Simulation summary

We ran HSE12 on silver trifluoride [R-3c] (remark: doubtful) and found that its calculated band gap Eg is 0.00 eV.
We ran r²SCAN on In3Al2P4Sb [Imm2] (-0.8% uniaxial strain along [100]) and found that its calculated band gap Eg is 0.82 eV.
We ran r²SCAN+rVV10+SOC on Al3As3Ga4Sb4 [R3m] and found that its calculated band gap Eg is 0.00 eV.
We ran HSE06+D3(BJ) on tungsten trisulfide [Pbcn] (P = 0.5 GPa) and found that its calculated band gap Eg is 1.30 eV.